tetragonal Cu2ZnGeSe4(001)/cubic C(100) by r2SCAN+rVV10 => shortest distance across the interface 2.03 Å
Y3IrO6 (R-3, no. 148), Y vacancy, in the growth that favours it most by r2SCAN with HSE06 band edges (remark: further charges may be stable) => defect formation energy of the -1 charge state for EF at the valence band edge 2.17 eV, defect formation energy of the -2 charge state for EF at the valence band edge 3.48 eV, defect formation energy of the -3 charge state for EF at the valence band edge 5.23 eV
α-quartz silicon dioxide, Bi-on-Si substitution by DD-RSH-CAM => E(1+/0) - E_VBM 4.01 eV, E_CBM - E(1+/0) 6.94 eV, E(0/1−) - E_VBM 5.47 eV, E_CBM - E(0/1−) 5.47 eV
Ni2Co(PO4)2 (P2_1, no. 4) by r2SCAN+U => maximum atomic magnetic moment μ_max 2.60 Bohr magnetons, saturation magnetisation μ_0M_s 0.00 T, energy by which FM order is favored over the best competing order -6 meV per magnetic atom
Na2MgS2 (Ibam, no. 72) by r2SCAN => average Bader volume per Na atom 10.3 Å3, average Bader volume per Mg atom 6.1 Å3, average Bader volume per S atom 42.6 Å3
Na4HgAs2 (R-3m, no. 166) by r2SCAN+rVV10 => r.m.s. amplitude of thermal vibration of Na along the c-axis at T = 298 K 0.185 Å, r.m.s. amplitude of thermal vibration of Na transverse to the c-axis at T = 298 K 0.151 Å, r.m.s. amplitude of thermal vibration of Hg along the c-axis at T = 298 K 0.118 Å, r.m.s. amplitude of thermal vibration of Hg transverse to the c-axis at T = 298 K 0.156 Å, r.m.s. amplitude of thermal vibration of As along the c-axis at T = 298 K 0.119 Å, r.m.s. amplitude of thermal vibration of As transverse to the c-axis at T = 298 K 0.135 Å
RuC4O4F6 (P-1, no. 2), ruthenium-99 Mössbauer spectra by r2SCAN+rVV10 => Ru isomer shift relative to Ru metal -0.57 mm/s, Ru quadrupole coupling constant 1.20 mm/s, ruthenium electric field gradient (Vzz) 15.5 ×10²¹ V/m², electric field gradient asymmetry η at the ruthenium nucleus 0.33
amorphous La72Sr28 oxide by r2SCAN+rVV10 (remark: a learned potential made the glass; this method failed its lab check; its conductivities tend to be low) => κAF at 300 K 0.698 W/m-K, thermal diffusivity (300 K) 0.350 mm²/s
Sm3SbO3 (C2/m, no. 12) by r2SCAN => stiffness matrix element C11 153 GPa, stiffness matrix element C12 76.9 GPa, stiffness matrix element C13 62.6 GPa, stiffness matrix element C22 189 GPa, stiffness matrix element C23 75.3 GPa, stiffness matrix element C33 144 GPa
BaMgAsBr (P4/nmm, no. 129) by LDA (remark: without LO-TO splitting) => highest phonon wavenumber at q = 0 (without LO–TO splitting) 274 cm⁻¹
CaBeB2O5 (P21/c), holes by HSE06+SOC (remark: The holes are so heavy that they may hop rather than move in bands, which the calculation assumes) => thermopower S with 1e+18 carriers/cm³ at 600 K 798 μV/K, thermopower S with 1e+19 carriers/cm³ at 600 K 599 μV/K, thermopower S with 1e+20 carriers/cm³ at 600 K 401 μV/K, thermopower S with 1e+21 carriers/cm³ at 600 K 206 μV/K
Sc2ZrPt9 (P4/mmm, no. 123) by r2SCAN => magnitude of e²qQ/h at the Zr site 1.50 MHz, position of the highest-frequency peak in the zirconium NQR spectrum 0.449 MHz